DFT results

* Co1 Ni2 Pd1 [P4/mmm, #123]: r²SCAN mass per unit volume 9.844 g/cc, avg. NN distance rNN 2.561 Å, a-axis length 3.636 Å, c lattice constant 3.608 Å, average nearest-neighbor distance at the 12-coordinate Co site 2.564 Å